DFT results

TaSr2TlO6 (I4/m, tetragonal) by r2SCANh => cell volume V (Z = 2) 277.6 Å³
Ga3NO3 (R-3m) by r²SCAN => unit cell volume (hexagonal axes) 430.1 Å³, number of formula units Z 6
GeSc2TeS3 (Imm2, orthorhombic) by DFT-LDA => unit cell volume 296.5 Å³, number of formula units Z 2
CoAsTe (Pmn2_1, orthorhombic) by r2SCAN+rVV10 => unit cell volume 109.3 Å³, number of formula units Z 2, volume per atom 18.22 Å³
NiPt (P-6m2) by PET-OMat-S (machine-learned potential) => conventional cell volume (Z = 1) 27.06 Å³
Al6W2Ti (C222, orthorhombic) by EAM (force field) (remark: doubtful: it relaxed to a cell whose proportions differ from the given one's by over 8%) => unit cell volume (18 atoms) 314.8 Å³, volume per atom 17.49 Å³
ZnPb3Te4 (P-43m, cubic) by GGA-PBEsol => volume of the conventional unit cell (8 atoms) 327.8 Å³
Fe4O4(AsO4)3 (P-43m) by r2SCAN+U => unit cell volume 471.0 Å³, number of formula units Z 1
W3AlN5 (Pmn2_1, orthorhombic) by r²SCAN => conventional cell volume 184.5 Å³, number of atoms in the cell 18
BiMgSb2 (P4/mmm, tetragonal) by r2SCAN+rVV10 => cell volume V (Z = 1) 113.0 Å³
BiCs3O3 (P2_13, cubic) by r2SCAN+rVV10 => unit cell volume 760.2 Å³, number of formula units Z 4
rhombohedral SbI3 (R-3, rhombohedral) by rev-vdW-DF2 => unit cell volume (hexagonal axes) 986.9 Å³, number of atoms in the cell 24
CoCl2·2H2O (C2/m, monoclinic) by r2SCAN+rVV10 => volume of the unit cell 209.7 Å³, number of atoms in the cell 18
NiCrCl6 (R3, rhombohedral) by rev-vdW-DF2 (remark: not the ground state) => unit cell volume (hexagonal axes, Z = 3) 505.7 Å³, volume per atom 21.07 Å³
γ′-Co3Ta by SCAN => conventional cell volume (Z = 1) 45.98 Å³
NbHf2C2N (I4mm, tetragonal) by GGA-PBEsol => volume of the conventional unit cell (12 atoms) 138.3 Å³